DFT results

With DFT (r2SCAN), we obtain for the manganese tin carbide Mn₃SnC (Pm3̄m) a rms displacement along one axis at 0 K (Mn) of 0.044 Å, a rms displacement along one axis at 0 K (Sn) of 0.036 Å and a rms displacement along one axis at 0 K (C) of 0.055 Å.
With DFT (r2SCAN), we obtain for the niobium cobalt silicide Nb₄Co₄Si₇ (I4/mmm) a rms displacement along one axis at 0 K (Nb) of 0.032 Å, a rms displacement along one axis at 0 K (Co) of 0.037 Å and a rms displacement along one axis at 0 K (Si) of 0.045 Å.
Calculations on C15 LaNi₂ (Fd3̄m) with DFT (r2SCAN) yield a rms displacement along one axis at 0 K (La) of 0.043 Å and a rms displacement along one axis at 0 K (Ni) of 0.046 Å.
With DFT (r2SCAN), we obtain for Mg₂GaPN₄ (Pmn2₁) a rms displacement along one axis at 0 K (Mg) of 0.048 Å, a rms displacement along one axis at 0 K (Ga) of 0.036 Å, a rms displacement along one axis at 0 K (P) of 0.037 Å and a rms displacement along one axis at 0 K (N) of 0.050 Å.
Calculations on SmGG garnet with DFT (r2SCAN) yield a rms displacement along one axis at 0 K (Sm) of 0.030 Å, a rms displacement along one axis at 0 K (Ga) of 0.035 Å and a rms displacement along one axis at 0 K (O) of 0.052 Å.
Calculations on the lithium strontium tantalum oxide LiSr₃TaO₆ (R3̄c) with DFT (r2SCAN) yield a rms displacement along one axis at 0 K (Li) of 0.121 Å, a rms displacement along one axis at 0 K (Sr) of 0.039 Å, a rms displacement along one axis at 0 K (Ta) of 0.029 Å and a rms displacement along one axis at 0 K (O) of 0.063 Å.
Calculations on the barium magnesium phosphide BaMg₂P₂ (P3̄m1) with r2SCAN+rVV10 yield a rms displacement along one axis at 0 K (Ba) of 0.039 Å, a rms displacement along one axis at 0 K (Mg) of 0.057 Å and a rms displacement along one axis at 0 K (P) of 0.051 Å.
Calculations on the barium erbium copper sulfide BaErCuS₃ (Cmcm) with DFT (r2SCAN) yield a rms displacement along one axis at 0 K (Ba) of 0.041 Å, a rms displacement along one axis at 0 K (Er) of 0.034 Å, a rms displacement along one axis at 0 K (Cu) of 0.051 Å and a rms displacement along one axis at 0 K (S) of 0.050 Å.